Calculated properties

- La2NiSi2 (Cmcm), (010) surface: RPBE (remark: on (010), next to La and Ni, at a higher saddle than the lowest, with the bond at 1.97 Å) RPBE energy of the N₂ dissociation transition state relative to the gas-phase molecule and clean surface -0.10 eV
- Lu₅Ni₁₉B₆ (P6/mmm, #191): r2SCAN unscreened Drude plasma frequency ħω_p 3.17 eV, minimum unscreened plasma energy over polarizations 2.71 eV, lowest plasmon energy ħω_pl 15.15 eV, −ε′/ε″ (633 nm) 0.30, solar absorptance of an opaque sample 36 %, visible light transmission (VLT) through a 10 nm film 22 %
- Ta₅Se₂ (I4/mmm, #139): r2SCAN+D4 crystal density 13.27 g cm⁻³, formation energy with respect to competing phases 1 meV per atom, electronic density of states at the Fermi level N(EF) 0.62 per eV per atom
- C₁₈H₁₂N₄ (P-1, #2), at 2 GPa: HSE06+D3 computed band-gap energy 2.12 eV
- V₅ZnC₂ (Immm, #71): PET-OMat-S (machine-learned potential) cell volume per atom 11.5 Å³/atom
- LiScP₂O₇ (P2₁, #4), n-type conduction: HSE06 + spin-orbit coupling S at carrier concentration 1e+18 cm⁻³ and T = 300 K -659 uV/K, S at carrier concentration 1e+19 cm⁻³ and T = 300 K -461 uV/K, S at carrier concentration 1e+20 cm⁻³ and T = 300 K -266 uV/K, S at carrier concentration 1e+21 cm⁻³ and T = 300 K -92 uV/K
- Ba₆RhAu₂ (P2₁/c, #14): r2SCAN DOS(EF) (with SOC) 0.67 per eV per atom
- ZrTeS₄ (Pmn2₁, #31), arsenic-on-sulfur substitution (site 1 of 4), 1 in 16: r2SCAN+D3(BJ) ΔE_sub 2.35 eV
- SrEuTe₂ (R-3m, #166): r2SCAN+rVV10 plasma frequency 0.42 eV, r.m.s. Fermi speed 1.95 ×10⁵ m/s, ρλ 784 ×10⁻¹⁶ Ω m², lowest Drude plasma frequency 0.40 eV, Drude plasma energy (maximum over directions) 0.43 eV, ρ × λ (best axis) 742 ×10⁻¹⁶ Ω m²
- LaPO4 (P6222), at 300 K: r2SCAN cutoff frequency for 50% of the phonon heat transport 53 cm⁻¹, cutoff frequency for 90% of the phonon heat transport 157 cm⁻¹
- Ti₂CrRu (P4/mmm, #123): r2SCAN number of 3d electrons per titanium atom in filled states 2.8, barycentre of the filled part of the Ti 3d band referenced to the Fermi energy -2.03 eV, number of 3d electrons per chromium atom in filled states 5.1, barycentre of the filled part of the Cr 3d band referenced to the Fermi energy -1.89 eV, number of 4d electrons per ruthenium atom in filled states 7.4, barycentre of the filled part of the Ru 4d band referenced to the Fermi energy -2.78 eV
- MgCdTe₂ (Pmn2₁, #31): r2SCAN+rVV10 rms displacement of Mg along the a axis at 298 K 0.153 Å, √⟨u_b²⟩ of Mg at 298 K 0.154 Å, Mg c-axis RMS displacement at 298 K 0.152 Å, rms displacement of Cd along the a axis at 298 K 0.162 Å, √⟨u_b²⟩ of Cd at 298 K 0.166 Å, Cd c-axis RMS displacement at 298 K 0.163 Å
- Ga₄BiAs₃ (P-43m, #215): r2SCAN+rVV10 real permittivity ε′ at 633 nm 15, optical dielectric constant (imaginary part, 633 nm) 10
- ScMn₂Si₂ (I4/mmm, #139), on the lattice of DyMn2Si2: LDA+U net spin moment 0.65 μ_B/atom
- ZnTaO₃F (P-1, #2), oxygen vacancy, site 2i at 0.24 0.31 0.5: DD-RSH-CAM (remark: further charges may be stable) ε(+2/+1) − Ev 5.51 eV, Ec − ε(+2/+1) 2.41 eV, ε(+1/0) − Ev 5.62 eV, Ec − ε(+1/0) 2.30 eV, ε(0/-1) − Ev 5.94 eV, Ec − ε(0/-1) 1.97 eV
- TmFe₂B₂ (I4/mmm, #139): r2SCAN C11 284 GPa, C12 228 GPa, C13 102 GPa, C33 268 GPa, C44 145 GPa, C66 201 GPa